{"formula": "CuGaSnS4", "sg": "I-4", "case": "(110) surface, ending in half a plane of GaS2 over CuSnS2", "xc": "r2SCAN", "work function Φ [eV]": 5.96}
{"formula": "(111)-oriented Y₆Al₂O surface", "sg": "Fm3̄m", "case": "5.5 Å slab", "xc": "HISS", "work function Φ [eV]": 3.84}
{"formula": "(101̄0)-oriented CoPd₃S surface", "sg": "R3̄c", "xc": "PBEsol", "work function Φ [eV]": 5.04}
{"formula": "NbMoSi4", "sg": "P4/mmm", "case": "(103) surface", "xc": "r2SCAN", "work function Φ [eV]": 4.40}
{"formula": "(001)-oriented Ta₄Mo surface", "sg": "I4/mmm", "case": "8.2 Å slab", "xc": "PBEsol", "work function Φ [eV]": 4.01}
{"formula": "(0001)-oriented Ta₂V₃Si surface", "sg": "P6₃/mmc", "case": "Ta-terminated, with Si beneath", "xc": "r2SCAN", "work function Φ [eV]": 4.36}
{"formula": "(101̄0)-oriented La₃IrNi₂Zn₃ surface", "sg": "P6̄2m", "case": "18.5 Å slab", "xc": "PBEsol", "work function Φ [eV]": 2.72}
{"formula": "(105)-oriented Y₂Ag₃ surface", "sg": "I4/mmm", "xc": "r2SCAN", "work function Φ [eV]": 3.52}
{"formula": "LaGe", "sg": "Cmcm", "case": "(150) surface", "xc": "r2SCAN", "work function Φ [eV]": 2.78}
{"formula": "(112̄0)-oriented Ni₄Al₃Ge surface", "sg": "R3", "case": "Al-terminated, with NiGe beneath", "xc": "r2SCAN", "work function Φ [eV]": 4.67}
{"formula": "(110)-oriented ScZr₃N surface", "sg": "Pm3̄m", "case": "terminated by a half layer of ScZrN, with 2 Zr beneath", "xc": "r2SCAN", "work function Φ [eV]": 3.30}
{"formula": "(001)-oriented SrPdPt surface", "sg": "Imma", "case": "terminated by a half layer of Sr, with 2 Pd beneath", "xc": "r2SCAN", "work function Φ [eV]": 3.09}
{"formula": "(101̄0)-oriented MgLaNi₂As₂ surface", "sg": "P3̄m1", "case": "10.7 Å slab", "xc": "LDA", "work function Φ [eV]": 4.66}
{"formula": "(010)-oriented SrPdSb₂ surface", "sg": "Cmcm", "case": "Sb-terminated, with Sr beneath", "xc": "r²SCAN+rVV10", "work function Φ [eV]": 4.40}
{"formula": "(101)-oriented Ti₂Ni surface", "sg": "I4/mmm", "case": "14.2 Å slab", "xc": "r2SCAN", "work function Φ [eV]": 3.11}
{"formula": "(0001)-oriented Bi₂InS₄ surface", "sg": "R3̄m", "xc": "r²SCAN+rVV10", "work function Φ [eV]": 5.02}
{"formula": "(0001)-oriented LaZnSn surface", "sg": "P6₃/mmc", "case": "Zn-terminated, with Sn beneath", "xc": "r2SCAN", "work function Φ [eV]": 4.74}
{"formula": "(010)-oriented SrAg₂In₂ surface", "sg": "Pnma", "xc": "r2SCAN", "work function Φ [eV]": 3.68}
{"formula": "(110)-oriented Sc₂RuRh surface", "sg": "Fm3̄m", "xc": "r2SCAN", "work function Φ [eV]": 4.06}
{"formula": "ZrNi2Sn", "sg": "P63/mmc", "case": "(10-10) surface, 7.3 Å film", "xc": "HSE06", "work function Φ [eV]": 3.76}
{"formula": "(100)-oriented NiAu₂CuSn₂ surface", "sg": "Immm", "case": "7.9 Å slab", "xc": "r2SCAN", "work function Φ [eV]": 4.63}
{"formula": "hcp Co", "sg": "P63/mmc", "case": "(0001) surface, 9.9 Å film", "xc": "HSE06", "remark": "doubtful: the cells may be in different spin or electronic states, so their differences needn't come from the stated change", "work function Φ [eV]": 4.69, "expt.": "work function = 5.2 eV (single crystal, (0001) face, angle-resolved photoemission)"}
{"formula": "(121)-oriented TlNiO₃ surface", "sg": "Pnma", "case": "O-terminated, with 3 O beneath", "xc": "r2SCAN", "work function Φ [eV]": 6.04}
{"formula": "(101)-oriented SrMgSn surface", "sg": "Pnma", "case": "SrSn-terminated, with Sr beneath", "xc": "r2SCAN", "work function Φ [eV]": 2.62}